Sc2Mg3Ag2 [C2/m] by r2SCAN => Drude plasma energy ħΩ_p 4.26 eV, rms Fermi velocity ⟨v_F²⟩^(1/2) 4.77 ×10⁵ m/s, ρ0λ product 13.9 ×10⁻¹⁶ Ω m², lowest Drude plasma frequency 3.92 eV, largest principal value of ωp 4.67 eV, ρ0λ along the best axis 12.2 ×10⁻¹⁶ Ω m²